{"compound": "monoclinic calcium gallium silicide Ca3Ga3Si", "space_group": "No. 12", "method": "r2SCAN", "formation energy [eV/atom]": -0.50}